Computed values

## rock-salt ScN (Fm-3m)
DFT (r2SCAN) results
unit cell volume: 91.00 Å³
number of atoms in the cell: 8
volume per atom: 11.38 Å³

## ordered K0.5Li0.5AlS2 (I-4)
DFT (PBEsol) results
cell volume V (16 atoms): 354.1 Å³